DFT results

According to r2SCAN+rVV10, PbPd(CN)4 (P2/c) has a total spin moment of 0.00 μB/formula unit.